Computed values

## interface of ZnS1−xSex (x = 0.75) with Ge, coherently strained to (110)-oriented Ge
HSE06+SOC results
remark: this method failed a lab check: barrier for electrons
conduction-band edge of the second layer above that of the first layer: -0.023 eV

## interface of AlxGa1−xSb (x = 0.875) with InxAl1−xSb (x = 0.375), coherently strained to (001)-oriented GaSb
HSE06+SOC results
conduction-band edge of the second layer above that of the first layer: 0.008 eV
valence-band edge of the first layer above that of the second layer: -0.222 eV
computed bandgap of the first layer: 1.394 eV
computed bandgap of the second layer: 1.180 eV

## Al0.1875Ga0.8125P/Al0.5Ga0.5P on GaP(001)
HSE06+SOC results
conduction-band edge of the second layer above that of the first layer: -0.196 eV
valence-band edge of the first layer above that of the second layer: 0.176 eV
computed bandgap of the first layer: 2.233 eV
computed bandgap of the second layer: 2.213 eV

## interface of GaP1−xSbx (x = 0.9375) with InAs, coherently strained to (001)-oriented GaSb
HSE06+SOC results
conduction-band edge of the second layer above that of the first layer: -0.810 eV
valence-band edge of the first layer above that of the second layer: 0.544 eV
computed bandgap of the first layer: 0.529 eV
computed bandgap of the second layer: 0.263 eV

## In0.3125Al0.375Ga0.3125As/InP on InP(110)
HSE06+SOC results
conduction-band edge of the second layer above that of the first layer: -0.0402 eV
valence-band edge of the first layer above that of the second layer: 0.312 eV
computed bandgap of the first layer: 1.11 eV
computed bandgap of the second layer: 1.38 eV

## interface of GaAs1−xSbx (x = 0.9375) with InxAl1−xAs (x = 0.25), coherently strained to (001)-oriented AlAs0.375Sb0.625
HSE06+SOC results
conduction-band edge of the second layer above that of the first layer: 0.0343 eV
valence-band edge of the first layer above that of the second layer: 0.943 eV
computed bandgap of the first layer: 0.638 eV
computed bandgap of the second layer: 1.61 eV

## interface of Si with Si1−xGex (x = 0.34375), coherently strained to (001)-oriented Ge
HSE06+SOC results
conduction-band edge of the second layer above that of the first layer: 0.287 eV
valence-band edge of the first layer above that of the second layer: -0.166 eV
computed bandgap of the first layer: 0.469 eV
computed bandgap of the second layer: 0.589 eV

## interface of Hg0.25Mg0.75S0.875Te0.125 with GaAs1−xSbx (x = 0.5), coherently strained to (110)-oriented InP
HSE06+SOC results
remark: this method failed a lab check: barrier for electrons
conduction-band edge of the second layer above that of the first layer: 0.0569 eV

## interface of GaAs with In0.4375Ga0.5625As0.75P0.25, coherently strained to (001)-oriented GaAs
HSE06+SOC results
conduction-band edge of the second layer above that of the first layer: -0.207 eV
valence-band edge of the first layer above that of the second layer: -0.041 eV
computed bandgap of the first layer: 1.304 eV
computed bandgap of the second layer: 1.056 eV

## GaAs0.75P0.25/AlAs on GaAs(001)
HSE06+SOC results
conduction-band edge of the second layer above that of the first layer: -0.050 eV
valence-band edge of the first layer above that of the second layer: 0.515 eV
computed bandgap of the first layer: 1.506 eV
computed bandgap of the second layer: 1.971 eV

## interface of CdxMg1−xTe (x = 0.375) with Cd0.375Mg0.625S0.375Te0.625, coherently strained to (001)-oriented CdSe0.625Te0.375
HSE06+SOC results
conduction-band edge of the second layer above that of the first layer: -0.401 eV
valence-band edge of the first layer above that of the second layer: 0.273 eV
computed bandgap of the first layer: 2.25 eV
computed bandgap of the second layer: 2.12 eV

## interface of GaP with In0.1875Al0.8125As0.125P0.875, coherently strained to (001)-oriented GaP
HSE06+SOC results
conduction-band edge of the second layer above that of the first layer: -0.529 eV
valence-band edge of the first layer above that of the second layer: 0.253 eV
computed bandgap of the first layer: 2.22 eV
computed bandgap of the second layer: 1.94 eV

## interface of HgxMg1−xS (x = 0.1875) with HgxZn1−xS (x = 0.625), coherently strained to (110)-oriented GaAs
HSE06+SOC results
conduction-band edge of the second layer above that of the first layer: -1.092 eV
valence-band edge of the first layer above that of the second layer: -0.881 eV
computed bandgap of the first layer: 3.206 eV
computed bandgap of the second layer: 1.234 eV

## interface of MgTe with CdxMg1−xTe (x = 0.4375), coherently strained to (001)-oriented CdTe
HSE06+SOC results
conduction-band edge of the second layer above that of the first layer: -0.489 eV
valence-band edge of the first layer above that of the second layer: -0.306 eV
computed bandgap of the first layer: 2.935 eV
computed bandgap of the second layer: 2.139 eV

## interface of GaAs1−xSbx (x = 0.625) with GaAs1−xSbx (x = 0.375), coherently strained to (001)-oriented InP
HSE06+SOC results
conduction-band edge of the second layer above that of the first layer: -0.162 eV
valence-band edge of the first layer above that of the second layer: 0.151 eV
computed bandgap of the first layer: 0.648 eV
computed bandgap of the second layer: 0.637 eV

## interface of SrZrxSn1−xO3 (x = 0.25) with LaScO3, coherently strained to (001)-oriented SrZr0.25Sn0.75O3
a dielectric-dependent hybrid+SOC results
remark: this method failed a lab check: barrier for electrons
conduction-band edge of the second layer above that of the first layer: 1.406 eV